Calculated properties

We ran DFT-PBEsol on Hg3Al (space group I4/mmm) and found that its cell volume (Z = 2) is 174.9 Å³.
We ran DFT-r2SCAN on Sr4SbAsBr2 (space group I-4m2) and found that its volume of the unit cell (16 atoms) is 557.9 Å³.
We ran SevenNet-l3i5 (machine-learned potential) on CdZnO2 (space group P-4m2) and found that its volume of the conventional unit cell (8 atoms) is 116.7 Å³ and its volume per atom is 14.58 Å³.
When ZnCd2S3 (space group Cmc21) is calculated with DFT-PBEsol, the unit-cell volume is 544.8 Å³, the number of formula units Z is 4 and the volume per atom is 22.70 Å³.
We ran r²SCAN+rVV10 on In4SbAs3 (space group P21/m) and found that its unit cell volume is 470.6 Å³, its number of formula units Z is 2 and its volume per atom is 29.41 Å³.
When ZnTl2SnAs4 (space group I-42m) is calculated with DFT-HSE06, the unit-cell volume (Z = 2) is 446.1 Å³.
We ran DFT-PBE on Zr2TaNbN4 (space group P-6m2) and found that its volume of the conventional unit cell is 90.92 Å³ and its number of formula units Z is 1.
We ran PET-OMat-S (machine-learned potential) on Cs3YF6 (space group Fm-3m) and found that its cell volume V is 1018 Å³ and its number of formula units Z is 4.
When LiVB4 (space group P6/mmm) is calculated with DFT-r2SCAN, the unit cell volume is 50.70 Å³ and the number of atoms in the cell is 6.
We ran SevenNet-0+D3(BJ) (machine-learned potential) on C5H8N4O4 (space group Cc) and found that its unit cell volume (Z = 4) is 758.5 Å³ and its volume per atom is 9.030 Å³.
When PbZnTe2 (space group P-4m2) is calculated with DFT-PBEsol, the conventional cell volume is 285.2 Å³ and the number of formula units Z is 2.
When MgTa2B6 (space group P6/mmm) is calculated with GAM, the conventional cell volume (Z = 1) is 78.20 Å³.
When Cd2Hg3Se2TeS2 (space group Pm) is calculated with DFT-r2SCAN, the volume of the conventional unit cell is 581.6 Å³ and the number of formula units Z is 2.
We ran DFT-r2SCAN on Mn3ReN4 (space group I222) and found that its conventional cell volume (Z = 2) is 191.8 Å³ and its volume per atom is 11.99 Å³.
We ran DFT-r2SCAN on ordered In0.75Al0.25P (space group P-43m) and found that its unit-cell volume (8 atoms) is 194.4 Å³.
When Mg4SSeTe2 (space group Pm) is calculated with PET-OMAD-S (machine-learned potential), the unit cell volume is 227.2 Å³ and the number of formula units Z is 1.